Simulation summary

Calculations on CaZnSn₂ [P4/mmm, tetragonal] with DFT-r2SCAN yield a modulus of rigidity (G) of 19.9 GPa, an E-modulus of 52.7 GPa, a lateral contraction ratio ν of 0.32, a crystal density of 5.97 g cm⁻³, a bulk modulus of 49.6 GPa and an elastic anisotropy index Aᵁ of 0.19. Calculations on a (100)-oriented surface of YInSe₃ [P2₁/m, monoclinic] (d_slab = 13.9 Å) with DFT-r2SCAN yield a computed E_g of 2.1 eV. Calculations on Ca₆FeN₅ [C2, monoclinic] with DFT-r2SCAN (remark: without scattering by spins) yield a lattice thermal conductivity κ_a at room temperature from r2SCAN BTE calculations of 2.45 W/mK, a b-axis lattice thermal conductivity at room temperature from the Boltzmann transport equation with r2SCAN of 2.81 W/mK, a lattice thermal conductivity along [001] at room temperature obtained by solving the BTE with r2SCAN force constants of 2.79 W/mK, an isotope-pure κ_ph at room temperature, averaged over directions (BTE, r2SCAN) of 2.62 W/mK and a r2SCAN-BTE phonon thermal conductivity at room temperature, maximised over all directions of 3.10 W/mK. Calculations on TiVMoRh [F4̄3m, cubic] with DFT-r2SCAN yield an unscreened Drude ħω_p of 3.27 eV, an energy of the lowest plasmon mode of 10.74 eV, a Q_LSP (−ε′/ε″) at 633 nm of 0.13, an opaque-surface solar absorptance α_sol of 33 %, a visible light transmittance of a 10 nm film of 9 % and an average interband ε₂ between 800 and 2500 nm of 56. With HSE06+D3, we obtain for AgCuBeSiTe₄ [P2, monoclinic] a magnetic moment per atom of 0.0 μB per atom. Calculations on Li₂Nd₂Ge₃ [Cmcm, orthorhombic] with DFT-r2SCAN yield a bulk modulus of 67 GPa. With DFT-r2SCAN, we obtain for Ti₇WN₈ [Fm3̄m, cubic] a modulus of rigidity (G) of 190 GPa, an E-modulus of 473 GPa, a lateral contraction ratio ν of 0.25, a crystal density of 6.86 g cm⁻³, a bulk modulus of 309 GPa and an elastic anisotropy index Aᵁ of 0.26. With DFT-r2SCAN, we obtain for CaZnPF [P4/nmm] a Zn quadrupolar coupling magnitude of 2.56 MHz, a Zn NQR frequency ν_NQR (highest line) of 0.769 MHz, an electric field gradient (EFG) V_zz at phosphorus nuclei of -0.13 ×10²¹ V/m², a η_Q(P) of 0.00, an electric field gradient (EFG) V_zz at fluorine nuclei of 0.57 ×10²¹ V/m² and a η_Q(F) of 0.00. With r2SCAN+rVV10, we obtain for MnTa₂Se₅ [Cmcm, orthorhombic] a manganese 3d density of states at the Fermi energy per eV per manganese atom of 0.24, a tantalum 5d density of states at the Fermi energy per eV per tantalum atom of 0.61 and a selenium 4p density of states at the Fermi energy per eV per selenium atom of 0.11. With r2SCAN+rVV10 with HSE06 band edges, we obtain for GeS (001) contacted by Ru₂Si (010) (remark: this method failed a lab check: a barrier's change between two metals on one substrate) an n-type Schottky barrier height of 1.17 eV and a p-type Schottky barrier height of 0.52 eV. With DFT-r2SCAN, we obtain for W₀.₇₉Si₀.₂₁ glass (remark: a learned potential made the glass) a mass per unit volume of 16.172 g cm⁻³, a mean coordination number of 12.49, a mean bond distance of 2.824 Å and a formation energy of 0.216 eV/atom. With r2SCAN+SOC, we obtain for positive charge carriers (holes) in hafnium pentatelluride (HfTe₅) [Cmcm, orthorhombic] (remark: The undoped crystal's own electrons and holes change the coefficient by 10 μV/K or more up to 10¹⁹ per cm³ at 300 K, up to 10²⁰ at 600 K and up to 10²⁰ at 900 K, and the second set's often at heavier doping and lower temperature too. Those values, of which some even have their sign reversed, hang on the gap, and on giving electrons and holes the same relaxation time. r2SCAN can close a real gap. HSE06 gives these bands a gap of 0.06 eV) a Seebeck coefficient at 900 K and a carrier concentration of 1e+18 cm⁻³ of -58 μV/K, a Seebeck coefficient at 900 K and a carrier concentration of 1e+19 cm⁻³ of -48 μV/K and a Seebeck coefficient at 900 K and a carrier concentration of 1e+20 cm⁻³ of 49 μV/K.